r2SCAN run on LaPtGa3 (space group I4mm) finished: calculated energy band gap = 0.00 eV
r2SCAN run on CrEuTeO₆ (space group P3̄1c, no. 163) finished: dE_g/dP = 9.0 meV/GPa, calculated band gap volume deformation potential = -1.17 eV, calculated volume deformation potential of the minimum direct band gap = -0.45 eV, fractional change in magnetic moment per fractional change in volume = 0.09, bulk modulus (K) = 130 GPa
r2SCAN run on CoMnNb (space group Imma, no. 74) finished: interband ε_2 averaged over 800–2500 nm = 49
r2SCAN run on ω-Nb (space group P6/mmm, no. 191) finished: L* (CIELAB colour) = 85, a* = 1, CIELAB yellow-blue coordinate b* = 4, chroma C* = 4
r2SCAN run on Ba3SrCa12 (space group P4/mmm) finished: cohesive energy per atom = 2.02 eV/atom, calculated density = 2.12 g/cc
HSE06 run on C₁₈H₁₀N₄ (space group C2/c, no. 15) finished: calculated energy band gap = 3.91 eV
r2SCAN+rVV10 run on Y₄SbAs₂P (space group P2/m, no. 10) finished: L* (CIELAB colour) = 66, a* = 0.00, CIELAB yellow-blue coordinate b* = 1, chroma C* = 1
MS2 run on PdTiSc₂ (space group P4/mmm, no. 123) finished: E_form = -0.34 eV/atom
r2SCAN run on Cu3Au-type Ir₃Hf finished: PDOS(E_F) of hafnium 5d orbitals per eV per atom of Hf = 0.27, PDOS(E_F) of iridium 5d orbitals per eV per atom of Ir = 0.66
r2SCAN+rVV10 run on InBiS (space group Pnma, no. 62) finished: incompressibility = 32 GPa
HSE06 + SOC run on epsilon-InSe, free holes finished: thermoelectric power at 300 K and a carrier density of 1e+18 cm⁻³ = 419 μV/K, thermoelectric power at 300 K and a carrier density of 1e+19 cm⁻³ = 228 μV/K, thermoelectric power at 300 K and a carrier density of 1e+20 cm⁻³ = 78 μV/K
AM05 run on Sr₂BaO₃ (space group Immm, no. 71) finished: E_form = -2.81 eV/atom